crystal & symmetry & functional & remark & result & experimental value \\
\hline
Pr2Ru2O7 & Fd-3m & r2SCAN & 4f levels left out & E$_{hull}$ 12 meV per atom; ρ$_{calc}$ 6.96 g/cm³; total magnetic moment without the 4f contribution 0.00 μB per formula unit & - \\
C$_{14}$H$_{16}$N$_{2}$O$_{3}$ & P-1, triclinic & r2SCAN+rVV10 & - & E$_{hull}$ 222 meV per atom; atomization energy per atom 4.85 eV atom⁻¹; ρ$_{calc}$ 1.43 g/cm³ & - \\
Ra$_{2}$CeS$_{4}$ & Pbam, orthorhombic & r2SCAN+rVV10 & - & E$_{hull}$ 15 meV per atom; atomization energy per atom 5.07 eV atom⁻¹; ρ$_{calc}$ 5.47 g/cm³; formation energy with SOC -2.216 eV atom⁻¹ & - \\
monoclinic Gd$_{2}$Mo$_{3}$O$_{12}$ & - & r2SCAN & - & E$_{hull}$ 0.0 meV per atom; atomization energy per atom 6.17 eV atom⁻¹; ρ$_{calc}$ 5.64 g/cm³ & Gd2Mo3O12 (phase not stated): density = 4.6 g/cm³ \\
C$_{10}$H$_{14}$O$_{3}$ & P2$_{1}$, monoclinic & r2SCAN+rVV10 & - & E$_{hull}$ 125 meV per atom; atomization energy per atom 4.71 eV atom⁻¹; ρ$_{calc}$ 1.40 g/cm³ & - \\
C$_{16}$H$_{10}$O$_{6}$ & P2$_{1}$/c, monoclinic & r2SCAN+rVV10 & - & E$_{hull}$ 217 meV per atom; atomization energy per atom 5.47 eV atom⁻¹; ρ$_{calc}$ 1.62 g/cm³ & - \\
C16H15N & P21 & r2SCAN+rVV10 & - & E$_{hull}$ 127 meV per atom; atomization energy per atom 5.14 eV atom⁻¹; ρ$_{calc}$ 1.27 g/cm³ & - \\
Os2NBr8 & P-1 & r2SCAN+rVV10 & - & E$_{hull}$ 1 meV per atom; atomization energy per atom 3.28 eV atom⁻¹; ρ$_{calc}$ 5.83 g/cm³; formation energy with SOC -0.205 eV atom⁻¹ & - \\
BaGa$_{2}$HfCl$_{8}$ & P2/m, monoclinic & r2SCAN+rVV10 & - & E$_{hull}$ 124 meV per atom; atomization energy per atom 3.99 eV atom⁻¹; ρ$_{calc}$ 3.51 g/cm³; formation energy with SOC -1.866 eV atom⁻¹ & - \\
CsRbRu$_{2}$S$_{4}$ & Cm, monoclinic & r2SCAN+rVV10 & - & E$_{hull}$ 93 meV per atom; atomization energy per atom 4.21 eV atom⁻¹; ρ$_{calc}$ 4.32 g/cm³ & - \\
BaCaIn2I6 & R3 & r2SCAN+rVV10 & - & E$_{hull}$ 87 meV per atom; atomization energy per atom 3.15 eV atom⁻¹; ρ$_{calc}$ 4.21 g/cm³; formation energy with SOC -1.287 eV atom⁻¹ & - \\
NaSc2I6 & P-31c, #163 & r2SCAN+rVV10 & - & E$_{hull}$ 0.0 meV per atom; atomization energy per atom 3.45 eV atom⁻¹; ρ$_{calc}$ 4.40 g/cm³; formation energy with SOC -1.401 eV atom⁻¹ & - \\